{"compound": "lithium strontium copper nitride LiSr2CuN2", "space_group": "Pmmm, orthorhombic", "method": "r2SCAN+rVV10", "density [g/cm³]": 4.32, "energy above competing phases [meV/atom]": 40, "cohesive energy [eV/atom]": 3.81}
{"compound": "Y6Se9S2", "space_group": "Pm, monoclinic", "method": "DFT (r2SCAN)", "density [g/cm³]": 5.49, "energy above competing phases [meV/atom]": 57, "cohesive energy [eV/atom]": 5.06}
{"compound": "MoS2Cl3", "space_group": "P-1, triclinic", "method": "DFT (PBE)", "density [g/cm³]": 2.65, "cohesive energy [eV/atom]": 3.51}
{"compound": "Ca2(PF6)2ClF", "space_group": "P-1, triclinic", "method": "DFT (r2SCAN)", "density [g/cm³]": 2.97, "energy above competing phases [meV/atom]": 7}
{"compound": "Nb2CBi", "space_group": "P63/mmc, hexagonal", "method": "DFT (r2SCAN)", "density [g/cm³]": 10.00, "energy above competing phases [meV/atom]": 156, "states at Fermi level [per eV per atom]": 0.69}
{"compound": "hafnium iron phosphide HfFeP", "space_group": "P-62m, hexagonal", "method": "DFT (r2SCAN)", "density [g/cm³]": 10.49, "energy above competing phases [meV/atom]": -17, "cohesive energy [eV/atom]": 5.78, "states at Fermi level [per eV per atom]": 0.28}
{"compound": "Hg4SO4", "space_group": "C2/c", "method": "DFT (r2SCAN)", "density [g/cm³]": 8.61, "energy above competing phases [meV/atom]": 11, "cohesive energy [eV/atom]": 2.60}
{"compound": "titanium tungsten rhenium carbide TiW2Re2C4", "space_group": "R-3m, rhombohedral", "system": "treated as non-magnetic", "method": "DFT (r2SCAN)", "density [g/cm³]": 14.27, "cohesive energy [eV/atom]": 7.56, "states at Fermi level [per eV per atom]": 0.413}
{"compound": "intermetallic RaAu", "space_group": "Pm-3m, cubic", "method": "DFT (PBEsol)", "density [g/cm³]": 10.84, "states at Fermi level [per eV per atom]": 0.88}
{"compound": "AlBP2", "space_group": "R3m, rhombohedral", "method": "DFT (PBEsol)", "density [g/cm³]": 2.615, "mean distance to the nearest neighbour [Å]": 2.076, "lattice constant a [Å]": 3.505, "lattice constant c [Å]": 17.86, "mean distance from the Al site to its 4 nearest neighbours [Å]": 2.290}
{"compound": "intermetallic Ni3Rh4Cu", "space_group": "P-4m2, tetragonal", "method": "DFT (PBE)", "density [g/cm³]": 10.67, "energy above competing phases [meV/atom]": 36, "cohesive energy [eV/atom]": 5.05, "states at Fermi level [per eV per atom]": 1.66}
{"compound": "Hf3Zr2SnSb3", "space_group": "Cmcm", "method": "DFT (r2SCAN)", "density [g/cm³]": 10.14, "cohesive energy [eV/atom]": 5.21, "states at Fermi level [per eV per atom]": 0.57}
{"compound": "ThI2Cl2", "space_group": "C2/c", "method": "r2SCAN+rVV10", "density [g/cm³]": 5.55, "cohesive energy [eV/atom]": 4.36}
{"compound": "Ca2MnSbO6", "space_group": "P21/c", "method": "DFT (PBE)", "density [g/cm³]": 4.90, "energy above competing phases [meV/atom]": 38, "cohesive energy [eV/atom]": 5.08, "states at Fermi level [per eV per atom]": 0.16}
{"compound": "Zr4Ru4Rh3As6", "space_group": "I4/mmm", "method": "DFT (PBE)", "density [g/cm³]": 9.19, "cohesive energy [eV/atom]": 5.83, "states at Fermi level [per eV per atom]": 0.52}
{"compound": "zirconium hydride Zr4H5", "space_group": "P-42m, tetragonal", "method": "DFT (r2SCAN)", "density [g/cm³]": 5.76, "energy above competing phases [meV/atom]": 10, "cohesive energy [eV/atom]": 4.35, "states at Fermi level [per eV per atom]": 0.43}
{"compound": "NbOCl3", "space_group": "Imm2, orthorhombic", "experiment": "NbOCl3 (P42/mnm): density = 3.05 g/cm³", "method": "r2SCAN+D4", "density [g/cm³]": 2.90, "energy above competing phases [meV/atom]": 8}
{"compound": "intermetallic ReFeAl4", "space_group": "F222, orthorhombic", "method": "DFT (r2SCAN)", "density [g/cm³]": 7.01, "energy above competing phases [meV/atom]": 59, "cohesive energy [eV/atom]": 4.70, "states at Fermi level [per eV per atom]": 0.31}
{"compound": "sodium silver zinc arsenide NaAgZn2As2", "space_group": "P4/nmm, tetragonal", "system": "treated as non-magnetic", "method": "DFT (r2SCAN)", "density [g/cm³]": 5.75, "cohesive energy [eV/atom]": 2.40}
{"compound": "nickel cobalt manganese fluoride NiCoMnF6", "space_group": "P42nm, tetragonal", "method": "r2SCAN+U", "density [g/cm³]": 4.40, "energy above competing phases [meV/atom]": 3}
{"compound": "GdPS", "space_group": "Pnma, orthorhombic", "method": "DFT (r2SCAN)", "density [g/cm³]": 6.03, "energy above competing phases [meV/atom]": 25, "cohesive energy [eV/atom]": 5.21}
{"compound": "barium platinum carbide BaPtC3", "space_group": "R-3m, rhombohedral", "method": "DFT (r2SCAN)", "density [g/cm³]": 7.51, "energy above competing phases [meV/atom]": -15, "cohesive energy [eV/atom]": 6.50, "states at Fermi level [per eV per atom]": 0.22}
{"compound": "Tl2SiF6", "space_group": "Fm-3m", "experiment": "density = 5.72 g/cm³", "method": "r2SCAN+rVV10", "density [g/cm³]": 6.32, "energy above competing phases [meV/atom]": 8, "cohesive energy [eV/atom]": 4.54}
{"compound": "UGe2", "space_group": "P21/m", "method": "DFT (r2SCAN)", "density [g/cm³]": 9.77, "energy above competing phases [meV/atom]": 40, "cohesive energy [eV/atom]": 4.77, "states at Fermi level [per eV per atom]": 0.55}
{"compound": "gadolinium yttrium gold oxide GdY2AuO4", "space_group": "P4/mmm, tetragonal", "method": "DFT (PBE)", "density [g/cm³]": 7.06, "energy above competing phases [meV/atom]": 211, "cohesive energy [eV/atom]": 6.31, "states at Fermi level [per eV per atom]": 0.07}
{"compound": "rubidium bismuth sulfide RbBiS2", "space_group": "R-3m, rhombohedral", "method": "DFT (PBEsol)", "density [g/cm³]": 5.309, "mean distance to the nearest neighbour [Å]": 2.951, "lattice constant a [Å]": 4.122, "lattice constant c [Å]": 22.87, "mean distance from the Bi site to its 6 nearest neighbours [Å]": 2.842}
{"compound": "BaNb2(CN)8", "space_group": "P422", "method": "DFT (PBEsol)", "density [g/cm³]": 2.97, "states at Fermi level [per eV per atom]": 0.23}
{"compound": "LaBi2O4I", "space_group": "P4/mmm, tetragonal", "method": "r2SCAN+rVV10", "density [g/cm³]": 8.05, "energy above competing phases [meV/atom]": -66, "cohesive energy [eV/atom]": 4.88}
{"compound": "intermetallic WNi2Ir", "space_group": "Pmmn, orthorhombic", "method": "DFT (r2SCAN)", "density [g/cm³]": 16.18, "cohesive energy [eV/atom]": 6.25, "states at Fermi level [per eV per atom]": 0.75}
{"compound": "BiSeI", "space_group": "Pnma, orthorhombic", "experiment": "density = 7.16 g/cm³ (298 K, X-ray)", "method": "r2SCAN+rVV10", "density [g/cm³]": 6.95, "energy above competing phases [meV/atom]": -20, "cohesive energy [eV/atom]": 2.73}
{"compound": "intermetallic CuAuBe2", "space_group": "P4/mmm, tetragonal", "method": "DFT (r2SCAN)", "density [g/cm³]": 10.33, "energy above competing phases [meV/atom]": 55, "cohesive energy [eV/atom]": 3.82, "states at Fermi level [per eV per atom]": 0.22}
{"compound": "Cs2Pt3Po4", "space_group": "Fmmm, orthorhombic", "method": "r2SCAN+rVV10", "density [g/cm³]": 8.95, "cohesive energy [eV/atom]": 3.82}